DFT results

r2SCAN run on triclinic BaCaZr8P12O48 (No. 2) finished: average volume of barium atoms by Bader partitioning = 25.5 Å³, average volume of calcium atoms by Bader partitioning = 14.4 Å³, average volume of zirconium atoms by Bader partitioning = 10.1 Å³, average volume of phosphorus atoms by Bader partitioning = 2.7 Å³, average volume of oxygen atoms by Bader partitioning = 17.0 Å³
r2SCAN+rVV10 run on orthorhombic Al2Sr5As6(110) surface (No. 55), terminated by Al over As finished: outward displacement of the outermost Al atoms relative to the slab centre = -0.48 Å
LDA (VWN) run on tetragonal Ga5Rh4Ru (No. 123), lattice fixed to that of RuRh4Al5 finished: density of electronic states g(E) within roughly 0.2 eV on either side of the Fermi level = 0.262 states/eV per atom
HSE06+SOC run on MgSe0.9375Te0.0625/CdS0.625Te0.375 heterojunction, coherently strained to (110)-oriented MgSe0.9375Te0.0625 finished: Ec(CdS0.625Te0.375) - Ec(MgSe0.9375Te0.0625) = -1.030 eV, Ev(MgSe0.9375Te0.0625) - Ev(CdS0.625Te0.375) = -0.896 eV, calculated bandgap of MgSe0.9375Te0.0625 = 3.204 eV, calculated bandgap of CdS0.625Te0.375 = 1.278 eV
HSE06 run on MgHgSi2As4 (I-4), (001) surface, ending in half a plane of As over MgSi, from the bulk band edges finished: surface ionization potential (IP) = 5.71 eV
r2SCAN+rVV10 run on rhombohedral In2LaRbBr6 (No. 146) finished: E_f = -1.55 eV/atom
r2SCAN+rVV10 with HSE06 band edges run on AlAs (110) (F-43m) on top of AlInAs2 (112) (P-4m2) [zincblende (110)] (remark: not checked against measurements) finished: Ev(AlAs) - Ev(AlInAs2) = -0.51 eV, Ec(AlAs) - Ec(AlInAs2) = 0.07 eV
r2SCAN run on trigonal Rh2CrO6 (No. 162) finished: DOS at EF = 0.35 per eV per atom
r2SCAN+U+rVV10 run on scacchite (manganese chloride) finished: elastic modulus c11 = 68.7 GPa, elastic modulus c12 = 21.7 GPa, elastic modulus c13 = 10.4 GPa, elastic modulus c33 = 26.0 GPa, elastic modulus c44 = 6.6 GPa, elastic modulus c14 = -1.7 GPa
r2SCAN run on rhombohedral MnCuTeS (No. 160), calculated at 300 K finished: frequency at 50% cumulative lattice thermal conductivity for 100 nm grains = 45 cm^-1, frequency at 90% cumulative lattice thermal conductivity for 100 nm grains = 101 cm^-1
r2SCAN+U run on MgFeAlCr3O8 (P1) finished: principal component of the electric field gradient at the aluminum site = -0.56 ×10²¹ V/m², asymmetry parameter η of the Al EFG tensor = 0.42, size of the Al NMR quadrupolar coupling CQ = 2.00 MHz, highest ν_NQR(Al) = 0.580 MHz
r2SCAN+rVV10 with HSE06 band edges run on InGaAs2 (112) (P-4m2) [zincblende (110)] on top of ZrCl2 (0001) (R3m) finished: Ev(InGaAs2) - Ev(ZrCl2) = -0.56 eV, Ec(InGaAs2) - Ec(ZrCl2) = -1.37 eV
BLYP run on tetragonal ZnNiRhTa (No. 119), lattice fixed to that of TaRhPtZn finished: magnetization M = 0.00 μB/atom
rev-vdW-DF2 run on orthorhombic CdPbSe2 (No. 59), lattice fixed to that of PbZnSe2 finished: mean NN distance = 2.768 Å, Cd-site bond length averaged over the 4 nearest neighbours = 2.722 Å
r2SCAN run on tetragonal Ga4Au4Mg5 (No. 87) finished: ⟨q_Bader⟩(Mg) = 1.57 e, ⟨q_Bader⟩(Au) = -2.08 e, ⟨q_Bader⟩(Ga) = 0.12 e
r2SCAN+rVV10 run on tetragonal CdTl2SiTe4 (No. 121) finished: energy above hull (E_hull) = 0.0 meV/atom, E_coh = 2.96 eV/atom, ρ = 6.99 g cm⁻³, heat of formation with spin-orbit effects included = -0.308 eV/atom; vs measured: density = 7.075 g/cm³ (tetragonal, X-ray density)
r2SCAN+rVV10 run on tetragonal C24H24BN (No. 121) finished: ⟨q_Bader⟩(C) = -0.15 e, ⟨q_Bader⟩(H) = 0.12 e, ⟨q_Bader⟩(B) = 1.99 e, ⟨q_Bader⟩(N) = -1.14 e
r2SCAN+SOC run on trigonal MgCu2S2 (No. 164), free carriers (electrons) finished: peak τ-scaled power factor σS²/τ at 600 K under the constraint abs(S) ≥ 100 μV K⁻¹ = 5.0 ×10¹⁰ W/(m K² s)
r2SCAN+rVV10 run on monoclinic Sc4Te4Se (No. 12) finished: CIELAB lightness L* = 64, a* (CIELAB colour) = -4, yellowness (b*) = 4, colour coordinate C* (CIELAB) = 5
r2SCAN, with independent particles run on ThCo2Ni3 (Cmmm) finished: thin-film extinction coefficient (k) at λ = 248 nm = 2.54, film refractive index at 248 nm = 1.83
r2SCAN+rVV10 run on monoclinic PdGeSe3 (No. 12), calculated at 300 K finished: median group velocity vg of the heat carriers in the direction of maximum thermal conductivity = 2.1 km/s, median τ of heat-carrying phonons along the κ_max direction = 14 ps
r2SCAN run on monoclinic barium indate (Ba2In2O5) (No. 15) finished: principal component of the electric field gradient at the indium site = 9.17 ×10²¹ V/m², asymmetry parameter η of the In EFG tensor = 0.63, size of the In NMR quadrupolar coupling CQ = 171 MHz, highest ν_NQR(In) = 27.6 MHz
PBEsol run on tetragonal Pb3BaO4 (No. 107), uniaxial strain ∥ [100]: -0.75% finished: lowest zone-center optical phonon frequency (negative if imaginary) = 56.80 cm^-1, mean electronic dielectric constant ε∞ = 6.154, isotropically averaged refractive index n(λ → ∞) = 2.481
r2SCAN run on tetragonal GaRh6Ti (No. 123) finished: DOS at EF = 0.76 per eV per atom